First-principles data

AgMgCl3 (space group #162), +2.4% (11-20) biaxial strain, out-of-plane dimension fixed by DFT-r2SCAN => calculated smallest direct gap 3.666 eV
Ag2Ba6O (space group #14) by DFT-r2SCAN => calculated band gap 0.00 eV
Zn2MgF6 (space group #136), holes by r²SCAN with spin–orbit coupling => highest power factor over relaxation time (300 K) 28 ×10¹⁰ W/(m K² s), highest power factor over relaxation time (600 K) 39 ×10¹⁰ W/(m K² s), highest power factor over relaxation time (900 K) 41 ×10¹⁰ W/(m K² s)
ordered Sn0.25Si0.25Ge0.5 (space group #156), (0001) plane strained biaxially by +2% by DFT-r2SCAN (remark: doubtful: the k-mesh, or the interpolation on it, may be too coarse) => density of states within about 0.2 eV of the Fermi level 0.040 states/eV per atom
zinc-blende AlP (space group F-43m), Ti on Al's site by DFT-HSE06 => transition level above valence band (+1/0) 1.03 eV, transition level below conduction band (+1/0) 1.26 eV, transition level above valence band (0/-1) 2.14 eV, transition level below conduction band (0/-1) 0.15 eV
Ni2AgF6 (space group #136) by r²SCAN+U shifted to the HSE06 gap => refractive index at 589 nm (across c) 1.80, refractive index at 589 nm (along c) 1.84
TcTe2O6 (space group #100) by DFT-r2SCAN => formation energy -1.21 eV/atom
GaPOS3 (space group #1) by DFT-r2SCAN => mean longitudinal polar phonon 46 meV
C11H11ClN2O4 (space group #4) by r²SCAN+rVV10 => electron mass (along b) 0.95 m_e
Cs3AuI2 (space group Immm) by r²SCAN+rVV10 => energy above hull 72 meV/atom, cohesive energy 2.75 eV/atom, density 4.44 g/cm³, formation energy with spin-orbit coupling -1.206 eV/atom
Ir3Mg (space group #44), (001) plane strained biaxially by -0.75% by PET-OMat-S (machine-learned potential) => lowest optical phonon at the zone centre (negative if imaginary) 121.7 cm⁻¹
RuAcLa3 (space group #12) by DFT-r2SCAN => interband ε2 (0.5 eV) 79, interband ε2 (0.75 eV) 53, interband ε2 (1 eV) 41, interband ε2 (1.25 eV) 32, interband ε2 (1.5 eV) 25, interband ε2 (2 eV) 21
FeAsO4 (ferric arsenate) (space group #74) by r²SCAN+U => rms displacement at 298 K (O, a) 0.098 Å, rms displacement at 298 K (O, b) 0.083 Å, rms displacement at 298 K (O, c) 0.087 Å
C16H12N4O4Zn (space group #15) by r²SCAN with spin–orbit coupling => valence spin splitting 0.00 meV, valence spin splitting coefficient α 0.00 eV Å, conduction spin splitting 0.00 meV, conduction spin splitting coefficient α 0.00 eV Å
Cu2AgSbS4 (space group #121), F atom occupying a S lattice site, growth conditions giving the lowest defect formation energy by r²SCAN with HSE06 band edges => formation energy with Fermi level at valence band top (charge -1) 1.49 eV
WYB4 (space group #71) by DFT-r2SCAN => formation energy -0.41 eV/atom
FeRh4CuGa2 (space group P4/mmm) by DFT-r2SCAN => site moments (Fe) 3.42 μB, site moments (Rh) 0.40 μB
Fe4Cu3TbO12 (space group #204) by DFT-HSE06 (remark: 4f levels left out) => calculated band gap 2.07 eV
ordered Mg0.2Zn0.8O (space group #156), H interstitial defect by r²SCAN with HSE06 band edges => transition level above valence band (+1/0) 2.67 eV, transition level below conduction band (+1/0) 0.05 eV
Fe2MnB4 (011) (space group #71), half a layer of Mn termination above B by DFT-r2SCAN => moment within spheres of topmost atoms (Mn) 3.10 μB, moment within spheres of topmost atoms (Fe) 2.16 μB
ordered Mg0.4Cd0.6Se (space group #119), 300 K by r²SCAN+rVV10 => lattice thermal conductivity within one 100 nm grain (a) 3.1 W/(m K), lattice thermal conductivity within one 100 nm grain (b) 3.1 W/(m K), lattice thermal conductivity within one 100 nm grain (c) 1.5 W/(m K)
Sr4OF6 (space group #137) by DFT-r2SCAN => highest polar longitudinal frequency 461 cm-1
NiCu2O2 (space group #15), spin spiral with a rotation angle of 90° by DFT-PBEsol => largest spin moment on one atom 1.286 μB, energy relative to the parallel start 18.00 meV per Ni atom
BaZrS3 (barium zirconium sulfide) (space group #12) by r²SCAN+rVV10 => calculated band gap 0.44 eV [lab value: BaZrS3 (perovskite, Pnma): band gap 1.73 eV (direct, UV-Vis and photoluminescence)]
CuAlIBr3 (space group P1) by r²SCAN+rVV10 => energy above hull 35 meV/atom, cohesive energy 3.16 eV/atom, density 4.22 g/cm³, formation energy with spin-orbit coupling -0.852 eV/atom
SnNb4C2Sb (space group #187) by DFT-r2SCAN => formation energy -0.48 eV/atom
beta-Sr2CrO4 (space group Pna21) by r²SCAN+U => bulk modulus 71 GPa
spinel tricobalt tetraselenide (space group #227) by r²SCAN and HSE06 => strongest infrared line 293 cm-1, strongest infrared line's intensity 92.5 km/mol, total infrared intensity 291 km/mol, highest polar longitudinal frequency 294 cm-1
Pd3P2Se6S2 (space group #164) by r²SCAN+rVV10 => rms displacement along one axis at 298 K (Pd) 0.121 Å, rms displacement along one axis at 298 K (P) 0.124 Å, rms displacement along one axis at 298 K (Se) 0.128 Å, rms displacement along one axis at 298 K (S) 0.170 Å
In3Hg2CdSb3S3 (space group #8) by DFT-PBEsol => lowest optical phonon at the zone centre (negative if imaginary) 21.43 cm⁻¹
MoZnN2 (space group #194) by DFT-r2SCAN => hole mass (in the ab plane) 0.77 m_e, hole mass (along c) 0.86 m_e
AlEuBa2O5 (space group #4) by DFT-r2SCAN => field gradient Vzz (Al) -1.17 ×10²¹ V/m², field gradient's asymmetry (Al) 0.50, quadrupole coupling size (Al) 4.15 MHz, highest NQR line (Al) 1.19 MHz